[r²SCAN] Fe₄Pd₃Pt₂ intermetallic (No. 44): unit cell volume = 252.3 Å³, number of formula units Z = 2, volume per atom = 14.02 Å³
[r²SCAN] HgRu₂O₆ (mercury ruthenium oxide) (No. 162): unit cell volume (9 atoms) = 111.7 Å³
[r²SCAN] RbK₇ZnSn intermetallic (No. 156): unit cell volume = 638.0 Å³, number of formula units Z = 1, volume per atom = 63.80 Å³
[r²SCAN] HfPtAg intermetallic (No. 107): unit cell volume (Z = 2) = 106.3 Å³
[PBEsol] Ge1 Mo2 Pd2 Si1 (No. 26): unit cell volume = 173.1 Å³, number of formula units Z = 2
[HSE06] Ga2 Ge3 In1 La3 Y3 (No. 5): unit cell volume = 630.1 Å³, number of atoms in the cell = 24
[PBEsol, at 300 K with vibrations, on the crystal relaxed again in that] zinc-blende aluminum phosphide (No. 216): unit cell volume = 164.7 Å³, number of atoms in the cell = 8
[vdW-DF-C09] RuAl₂ intermetallic (No. 139): unit cell volume = 83.44 Å³, number of atoms in the cell = 6
[r2SCAN+D4] Zr2NbI6 (P-1): unit cell volume = 619.0 Å³, number of formula units Z = 2, volume per atom = 34.39 Å³
[PBE+D3] S (P3121): unit cell volume = 77.58 Å³, number of atoms in the cell = 3, volume per atom = 25.86 Å³
[GFN1-xTB (tight binding)] zinc-blende indium nitride: unit cell volume = 139.3 Å³, number of atoms in the cell = 8
[r²SCAN] CaZr5C3 (P-3): unit cell volume = 1424 Å³, number of formula units Z = 8
[r2SCAN+rVV10] (NF3)(CF4) (R3m): unit cell volume (hexagonal axes) = 375.8 Å³, number of formula units Z = 3
[WC] TcAuF₆ (technetium gold fluoride) (No. 148): unit cell volume (hexagonal axes, Z = 3) = 345.0 Å³
[r²SCAN] Pb2Ge2SeTe3 (Pmmm): unit cell volume = 238.6 Å³, number of formula units Z = 1, volume per atom = 29.82 Å³
[MACE-MPA-0 (machine-learned potential)] Sr₂TiRuO₆ (strontium titanium ruthenium oxide) (No. 123): unit cell volume (10 atoms) = 124.5 Å³
[GFN1-xTB (tight binding)] As5 Ga6 P1 (No. 8): unit cell volume (24 atoms) = 570.6 Å³
[PET-MAD-S 1.6 (machine-learned potential)] ZrTaVSi₆ (zirconium tantalum vanadium silicide) (No. 3): unit cell volume (9 atoms) = 129.6 Å³
[MEAM (force field)] MnFeCo₆ intermetallic (No. 123): unit cell volume (8 atoms) = 89.99 Å³, volume per atom = 11.25 Å³
[MS2] PbHfSe₃ (lead hafnium selenide) (No. 221): unit cell volume (5 atoms) = 136.6 Å³
[PET-OMat-S (machine-learned potential)] TiNiCuAl intermetallic (No. 216): unit cell volume = 210.3 Å³, number of formula units Z = 4, volume per atom = 13.14 Å³
[rev-vdW-DF2] GST124 (No. 160): unit cell volume (hexagonal axes) = 654.8 Å³, number of formula units Z = 3
[r²SCAN] La₂YAlO₆ (lanthanum yttrium aluminum oxide) (No. 156): unit cell volume = 138.2 Å³, number of formula units Z = 1, volume per atom = 13.82 Å³
[SevenNet-l3i5 (machine-learned potential)] Cu₃AuAg₆ intermetallic (No. 5): unit cell volume (Z = 2) = 326.7 Å³
[r²SCAN] Cs2 H1 O3 P1 (No. 62): unit cell volume = 584.4 Å³, number of atoms in the cell = 28
[PBEsol] MgHg2Zn3O6 (P3m1): unit cell volume = 160.2 Å³, number of formula units Z = 1
[LDA] AgCuF₆ (silver copper fluoride) (No. 148): unit cell volume (hexagonal axes) = 289.3 Å³, number of formula units Z = 3
[PET-OMAD-S+D3(BJ) (machine-learned potential)] K₂CdSnS₄ (potassium cadmium tin sulfide) (No. 5): unit cell volume (Z = 2) = 413.9 Å³
[r²SCAN] S4 Ta14 Te18 Zn19 (No. 115): unit cell volume = 1423 Å³, number of formula units Z = 1, volume per atom = 25.87 Å³
[r²SCAN] Ir₃Pd₁₃Sb₁₆ (iridium palladium antimonide) (No. 164): unit cell volume = 654.1 Å³, number of atoms in the cell = 32, volume per atom = 20.44 Å³
[r2SCAN+rVV10] Al1 Nd1 O6 Te1 (No. 163): unit cell volume (Z = 2) = 225.0 Å³
[PBE] Pt₃PdBi₇Sb (platinum palladium bismuth antimonide) (No. 146): unit cell volume (hexagonal axes, Z = 3) = 941.7 Å³